DFT results

r2SCAN meta-GGA run on Ba10(O2)(PO4)6 in P-1 finished: K_0 = 66 GPa